{"formula": "inverse Heusler Fe2CoSi", "sg": "#216", "xc": "AM05", "V/N [Å³ per atom]": 10.5}